{"formula": "ReAlSi", "sg": "I4mm", "case": "temperature: 300, grain: 20", "xc": "r2SCAN+rVV10", "κL along the highest-κ direction at 300 K (r2SCAN, BTE) [W/m-K]": 25.60, "isotopically pure average lattice thermal conductivity at 300 K (r2SCAN, BTE) [W/m-K]": 25.33, "four-phonon contribution to the total scattering rate of heat-carrying phonons at 300 K (BTE, r2SCAN) [%]": 2.2, "phonon mean free path at 50% cumulative lattice thermal conductivity at 300 K (BTE, r2SCAN) [nm]": 69.7, "r2SCAN phonon thermal conductivity in the a direction at 300 K from Boltzmann transport theory [W/m-K]": 25.60, "κ_lat,b (300 K, BTE, r2SCAN) [W/m-K]": 25.60}
{"formula": "Rh2Pd5Pt5", "sg": "C2/m", "xc": "r2SCAN + spin-orbit coupling", "upper limit of the energy product [kJ/m³]": 36, "spin magnetization μ₀M [T]": 0.42}
{"formula": "Yb2FeAl3", "sg": "R-3m", "xc": "r2SCAN", "unscreened plasma energy of the conduction electrons [eV]": 3.16, "lowest plasmon energy ħω_pl [eV]": 14.67, "−ε′/ε″ (633 nm)": 0.24, "opaque-surface solar absorptance α_sol [%]": 39, "T_vis of a 10 nm film [%]": 25, "width of the hyperbolic frequency range [eV]": 0.00}
{"formula": "Na3NpCl6", "sg": "R-3", "xc": "r2SCAN+rVV10", "effective density of states for holes at T = 300 K [cm^-3]": 8.1e+20, "spacing between the uppermost valence band and the next one of like spin [eV]": 0.08, "energy offset to the valence-band maximum of the other spin channel [eV]": 2.91}